Computed values

In$_5$N$_2$PAs$_2$ in No. 44 was studied in SevenNet-0 (machine-learned potential), where its unit cell volume equals 450.9 Å³, its number of formula units Z equals 2 and its volume per atom equals 22.54 Å³. Within r²SCAN+U, Ni$_4$Li$_3$SbO$_8$ in No. 12 is found to have a conventional cell volume (Z = 2) of 299.8 Å³. Ga$_3$InP$_3$As in No. 156 was studied in AM05, where its conventional cell volume equals 179.6 Å³, its number of formula units Z equals 1 and its volume per atom equals 22.45 Å³. Nb$_2$TiCN$_2$ in No. 139 was studied in r2SCAN, where its unit cell volume equals 127.5 Å³, its number of formula units Z equals 2 and its volume per atom equals 10.63 Å³.